Simulation summary

According to r2SCAN, Co5Ti2SiB2 (#127) has a ρλ along the worst axis of 42.7 ×10⁻¹⁶ Ω m² and a charge-current spin polarization P_j of 100 %.